DFT results

Mg2AgZn2Hg (space group No. 12) | PET-MAD-S 1.6 (machine-learned potential) | Θ_D (elastic) 247.2 K